Simulation summary

[GGA-PBEsol] BaAg2Ge2 (space group I4/mmm): shear modulus G = 36 GPa, elastic modulus = 93 GPa
[r²SCAN+rVV10] ThBaTe4 (space group C2/m): shear modulus G = 22.6 GPa, elastic modulus = 57.3 GPa, Poisson's ratio (μ) = 0.27, crystal density = 6.89 g/cc, bulk modulus B = 40.1 GPa, Ranganathan–Ostoja-Starzewski anisotropy index = 0.87
[r²SCAN] PbBa2B6O12 (space group R-3c): shear modulus G = 17.2 GPa, elastic modulus = 46.4 GPa, Poisson's ratio (μ) = 0.35, crystal density = 4.36 g/cc, bulk modulus B = 41.6 GPa, Ranganathan–Ostoja-Starzewski anisotropy index = 5.4
[r²SCAN] GaY2LaC (space group P4/mmm): shear modulus G = 54.7 GPa, elastic modulus = 131 GPa, Poisson's ratio (μ) = 0.19, crystal density = 5.36 g/cc, bulk modulus B = 71.0 GPa, Ranganathan–Ostoja-Starzewski anisotropy index = 0.16
[r²SCAN] Ag3PdF6 (space group P21/c): shear modulus G = 8.8 GPa, elastic modulus = 25.2 GPa, Poisson's ratio (μ) = 0.43, crystal density = 6.26 g/cc, bulk modulus B = 59.4 GPa, Ranganathan–Ostoja-Starzewski anisotropy index = 1.6
[r²SCAN+rVV10] Ba2OTe (space group P4/nmm): shear modulus G = 18 GPa, elastic modulus = 47 GPa
[r²SCAN] CsLaS2O8 (space group P2_1/c): shear modulus G = 16.5 GPa, elastic modulus = 42.0 GPa, Poisson's ratio (μ) = 0.27, crystal density = 4.07 g/cc, bulk modulus B = 27.8 GPa, Ranganathan–Ostoja-Starzewski anisotropy index = 1.2; vs expt.: density 4.19 g/cm³ (monoclinic)
[r²SCAN+U] WMg3O6 (space group Pc): shear modulus G = 90 GPa, elastic modulus = 228 GPa
[r²SCAN+rVV10] BiThSb (space group I4/mmm): shear modulus G = 36 GPa, elastic modulus = 93 GPa
[r²SCAN] AuV2C (space group R-3m): shear modulus G = 102 GPa, elastic modulus = 262 GPa, Poisson's ratio (μ) = 0.28, crystal density = 10.4 g/cc, bulk modulus B = 202 GPa, Ranganathan–Ostoja-Starzewski anisotropy index = 0.33
[r²SCAN] In2Ag5Mg (space group I4/mmm): shear modulus G = 18.3 GPa, elastic modulus = 51.2 GPa, Poisson's ratio (μ) = 0.40, crystal density = 8.83 g/cc, bulk modulus B = 83.3 GPa, Ranganathan–Ostoja-Starzewski anisotropy index = 17
[r²SCAN] Zn2Ir7Sr3 (space group R-3m): shear modulus G = 55.4 GPa, elastic modulus = 149 GPa, Poisson's ratio (μ) = 0.35, crystal density = 13.2 g/cc, bulk modulus B = 161 GPa
[r²SCAN] RuMn3Ti4 (space group Pmmm): shear modulus G = 74.5 GPa, elastic modulus = 182 GPa, Poisson's ratio (μ) = 0.22, crystal density = 6.79 g/cc, bulk modulus B = 109 GPa, Ranganathan–Ostoja-Starzewski anisotropy index = 0.17
[r²SCAN] AlZnAu2Mg (space group P3m1): shear modulus G = 40.5 GPa, elastic modulus = 107 GPa, Poisson's ratio (μ) = 0.32, crystal density = 9.43 g/cc, bulk modulus B = 98.8 GPa, Ranganathan–Ostoja-Starzewski anisotropy index = 0.53
[r²SCAN] Sr2ZnSn3 (space group P63/mmc): shear modulus G = 27.8 GPa, elastic modulus = 67.9 GPa, Poisson's ratio (μ) = 0.22, crystal density = 5.42 g/cc, bulk modulus B = 38.4 GPa, Ranganathan–Ostoja-Starzewski anisotropy index = 0.44
[r²SCAN+rVV10] C20H12CuN2O4 (space group C2/c): shear modulus G = 6.1 GPa, elastic modulus = 16.8 GPa, Poisson's ratio (μ) = 0.38, crystal density = 1.58 g/cc, bulk modulus B = 20.0 GPa, Ranganathan–Ostoja-Starzewski anisotropy index = 22